Computed values

SrMnBr4 (P2/m) by r2SCAN+U+rVV10 => total magnetic moment per formula unit 0.00 μB
CsLi4Cl5 (I-4) by r2SCAN+rVV10 => total magnetic moment per formula unit 0.00 μB
RbMoS2 (P2_1/m) by r2SCANh => total magnetic moment per formula unit 0.00 μB
CuSiO3·H2O dioptase by revPBE+D3 (remark: in its own antiferromagnetic order) => total magnetic moment per formula unit 0.00 μB
Ra3AsI3 (R3c) by r2SCAN+rVV10 => total magnetic moment per formula unit 0.00 μB
HgZn3O4 (Pmn2_1) by HSE06 => total magnetic moment per formula unit 0.00 μB
PdGaGe (F-43m) by r2SCAN => total magnetic moment per formula unit 0.00 μB
Y2Ni2Pt5Ga (P4/mbm) by r2SCAN => total magnetic moment per formula unit 0.62 μB
LiCdGa (P-6m2) by r2SCAN => total magnetic moment per formula unit 0.00 μB
Ca2Cr5O10 (P-1) by r2SCAN+U => total magnetic moment per formula unit 0.00 μB
Cs2FeSe2 (Ibam) by r2SCAN+rVV10 => total magnetic moment per formula unit 4.0 μB
RbCrTeO6 (P312) by r2SCAN+SOC (remark: other calculations of this phase find no net moment) => total magnetic moment per formula unit 1.00 μB
Hf3Te4 (P6_3/m) by r2SCAN+rVV10 => total magnetic moment per formula unit 0.00 μB
chalcopyrite silver aluminum selenide by r2SCAN+rVV10 => total magnetic moment per formula unit 0.00 μB
TlMoO4 (P-3m1) by PBEsol => total magnetic moment per formula unit 0.00 μB
PbNb12Se16 (P-1) by r2SCAN+rVV10 => total magnetic moment per formula unit 0.00 μB
Zn2P3N6 (I-43m) by r2SCAN => total magnetic moment per formula unit 0.00 μB
Na2LiFeH6 (Fm-3m) by LDA (VWN) (remark: doubtful: the run may have ended in a false, metastable or unconverged electronic or spin state) => total magnetic moment per formula unit 0.00 μB
Fe5Hg (Cmmm) by r2SCAN (remark: another spin order may be lower) => total magnetic moment per formula unit 13.41 μB
Cs2FeCrBr6 (Cc) by r2SCAN+U+rVV10 => total magnetic moment per formula unit 0.00 μB
HgTaVO6 (Cm) by r2SCAN+D4 => total magnetic moment per formula unit 0.00 μB
perovskite CaTcO3 by r2SCAN => total magnetic moment per formula unit 0.00 μB
CeCuCl6 (P2/c) by r2SCAN+U => total magnetic moment per formula unit 0.00 μB
RbKNaFeF6 (F-43m) by r2SCAN+U => total magnetic moment per formula unit 0.00 μB
Hf2TiCo3Ge2Si (Pm) by PBEsol (remark: doubtful) => total magnetic moment per formula unit 0.37 μB
indium monoxide (I4/mmm) by r2SCAN => total magnetic moment per formula unit 0.00 μB
VO(PO4) (P4/n) by r2SCAN+rVV10 => total magnetic moment per formula unit 0.00 μB
PtTi2O6 (Pnc2) by r2SCAN => total magnetic moment per formula unit 0.00 μB
CaCuCl4 (I4/mcm) by HSE06 (remark: another spin order may be lower) => total magnetic moment per formula unit 1.00 μB
NbCu3 (Pm-3m) by r2SCAN (remark: doubtful; another spin order may be lower) => total magnetic moment per formula unit 2.3 μB
BaYCuCoO5 (P4/mmm) by r2SCAN+rVV10 => total magnetic moment per formula unit 0.38 μB
GaCrTeO6 (P4_2nm) by r2SCAN => total magnetic moment per formula unit 0.00 μB